Simulation summary

With r2SCAN+rVV10, we obtain for PaTe$_2$At$_2$ (C2/m) a largest spin moment within a sphere of 0.96 μB.
With hybrid DFT (HSE06), we obtain for KPaWO6 (Imma) a calculated band gap of 3.45 eV.
Calculations on ZnP4O11 (P-1) with r2SCAN + spin-orbit coupling yield a valence spin splitting of 0.00 meV, a valence spin splitting coefficient α of 0.00 eV Å, a conduction spin splitting of 0.00 meV and a conduction spin splitting coefficient α of 0.00 eV Å.
With r2SCAN+U, we obtain for MnScTiO5 (Pbca) a density of 3.92 g/cm³ and an energy above competing phases of 21 meV/atom.
Calculations on YNiZnSi$_2$ (I-4m2) with DFT (r2SCAN) yield a states at the Fermi level of 0.22 per eV per atom.
Calculations on C14H14N2 (P-1) with hybrid DFT (HSE06) yield a calculated least direct gap of 3.75 eV and a calculated band gap with spin-orbit coupling of 3.73 eV.
With DFT (r2SCAN), we obtain for W$_{42}$Tc$_6$Si$_{11}$ (P4mm) a bulk modulus of 293 GPa.
Calculations on Pm-3m BaMoO3(100) on Im-3m Fe(100) with r2SCAN+rVV10 yield a work of separation of 3.91 J/m², a shortest distance across of 1.91 Å and a contact potential of -0.540 eV.
With r2SCAN+rVV10, we obtain for LaTiSbS6 (P-1) a density of 3.90 g/cm³, an energy above competing phases of 35 meV/atom and a cohesive energy of 4.67 eV/atom.
Calculations on holes in KCu$_3$Te$_2$ (C2/m) with HSE06 + spin-orbit coupling yield a Seebeck coefficient at 600 K (doping 1e+18 per cm³) of 587 μV/K, a Seebeck coefficient at 600 K (doping 1e+19 per cm³) of 389 μV/K, a Seebeck coefficient at 600 K (doping 1e+20 per cm³) of 194 μV/K and a Seebeck coefficient at 600 K (doping 1e+21 per cm³) of 43 μV/K.
With r2SCAN+rVV10, we obtain for MgInAlTe$_4$ (I-4) an energy above hull of 0.0 meV/atom, a cohesive energy of 3.25 eV/atom, a density of 4.79 g/cm³ and a formation energy with spin-orbit coupling of -0.642 eV/atom.
With r2SCAN+rVV10 with HSE06 band edges, we obtain for Mg vacancy in MgHg2S3 (Imm2) (in the growth that favours it most) a formation energy with Fermi level in mid gap of 1.68 eV.
With r2SCAN+rVV10, we obtain for K$_2$UZr$_2$Se$_6$ (C2/m) a states at the Fermi level per eV per atom of its element (U 6d) of 0.52, a states at the Fermi level per eV per atom of its element (U 5f) of 0.42, a states at the Fermi level per eV per atom of its element (Zr 4d) of 1.07 and a states at the Fermi level per eV per atom of its element (Se 4p) of 0.088.
Calculations on Ag3TcI2Cl6 (C2/m) with r2SCAN+rVV10 yield a states at the Fermi level of 0.36 per eV per atom.
Calculations on MgAg$_4$Zn$_2$Ga$_2$ (C2/m) with DFT (r2SCAN) yield a nearest neighbours (Zn–Zn) of 2.67 Å, a nearest neighbours (Ga–Ga) of 2.68 Å, a nearest neighbours (Ag–Zn) of 2.77 Å and a nearest neighbours (Mg–Ag) of 2.83 Å.
Calculations on the O 1s core level of TaO(PO4) (Pnma) (reference: IrO2, in space group 136) with DFT (r2SCAN) yield a binding energy from the valence band top of 529.19 eV, a binding energy shift of -0.81 eV, an initial state part of the shift of -3.17 eV and a screening part of the shift of 2.36 eV.
Calculations on Sr$_2$Cu$_3$O$_4$Br$_2$ (I4/mmm) (300 K) with DFT (r2SCAN) yield a median speed (heat carriers along the worst direction) of 1.7 km/s and a median lifetime (heat carriers along the worst direction) of 23 ps.
Calculations on SrIn$_2$Ge$_2$ (P-3m1) with DFT (r2SCAN) yield a permittivity at 633 nm (ε1) of 17 and a permittivity at 633 nm (ε2) of 20.
With r2SCAN+rVV10, we obtain for Ca$_5$GeBr$_{12}$ (C2/m) a rms displacement at 298 K (Ca, a) of 0.124 Å, a rms displacement at 298 K (Ca, b) of 0.124 Å, a rms displacement at 298 K (Ca, c) of 0.195 Å, a rms displacement at 298 K (Ge, a) of 0.131 Å, a rms displacement at 298 K (Ge, b) of 0.132 Å and a rms displacement at 298 K (Ge, c) of 0.172 Å.
Calculations on a (2 1 -1) slab of LiCr$_4$N$_5$ (P-1) with DFT (r2SCAN) yield a surface energy of 1.16 J/m².
With DFT (r2SCAN), we obtain for a self-trapped electron in Mg3ZnO4 (Cm) (remark: no self-trapped carrier was found) a trapping energy of 0.00 eV.
With CHGNet 0.3.0 (machine-learned potential), we obtain for Zn$_4$S$_3$Se (P-4m2) a volume of 21.0 Å³ per atom.
Calculations on BaBi$_2$Se$_4$ (Cmcm) with hybrid DFT (HSE06) yield a calculated band gap of 1.11 eV.
With r2SCAN with HSE06 band edges, we obtain for Mg on Pr's site in Pr2O2Te (I4/mmm) (remark: further charges may be stable) a zero phonon line (electron capture at charge 0) of 2.17 eV.